crystal; symmetry; case; theory; remark; result; observed
GeTe3Tl2; Pnma, #62; -; r2SCAN+rVV10; -; "energy above hull (E_hull) 0.0 meV/atom; atomization energy per atom 2.96 eV atom⁻¹; mass density 7.39 g/cm3; ΔE_f with SOC -0.207 eV atom⁻¹"; GeTe3Tl2 (orthorhombic): density 7.61 g/cm³ (single crystal, calculated from lattice parameters, X-ray)
SrAg2S2; I41/amd; -; HSE; -; calculated E_g^dir 3.03 eV; -
strontium lead chloride Sr4PbCl10; I4/m, #87; -; r2SCAN + spin-orbit coupling; -; "VB spin splitting 0.00 meV; valence-band linear Rashba/Dresselhaus spin-splitting coefficient 0.00 eV Å; conduction band spin-splitting energy 0.00 meV; spin-splitting parameter α of the conduction band 0.00 eV Å"; -
KO8PrS2; P-1, #2; 300 K; r²SCAN; -; "third- to second-order force ratio F_3/F_2 in percent at classical thermal displacements 13; percentage of the inverse lifetime of heat-carrying phonons due to four-phonon collisions 17; percentage of lattice thermal conductivity from wave-like tunnelling 28"; -
AsGa4NP2; Cm, #8; under biaxial strain of +2.4% in the (001) plane; r²SCAN; -; lowest zone-centre optic mode frequency (negative when imaginary) 80.99 1/cm; -
intermetallic Ti2Nb3Mo4; P-3m1, #164; -; r²SCAN; -; "color coordinate L* 81; color coordinate a* 1; b* value 1; chroma in the CIE L*a*b* colour space 2"; -
titanium platinum silicide TiPtSi; P6_3mc, #186; -; HSE; -; incompressibility 179 GPa; -
yttrium selenide YSe; P6_3mc, #186; -; BLYP; doubtful: it relaxed to a cell whose proportions differ from the given one's by over 8%; formation energy -1.41 eV atom⁻¹; -
RhCoInAl; F-43m; -; MACE-MPA-0 (machine-learned potential); -; lowest zone-centre optic mode frequency (negative when imaginary) 177.7 1/cm; -
thallium iron fluoride TlFeF6; R-3, #148; -; r2SCAN+U; -; "site magnetic moment (max.) 4.09 μ_B; magnetization 0.00 T; min(E_non-FM) − E_FM -8 meV per magnetic atom"; -
MgBeTe2; P3m1; -; r2SCAN+rVV10; -; mean atomic volume 24.2 Å3/atom; -
At2FrK; R-3m, #166; -; r2SCAN+rVV10; -; "energy above hull (E_hull) 37 meV/atom; mass density 5.23 g/cm3; ΔE_f with SOC -1.382 eV atom⁻¹"; -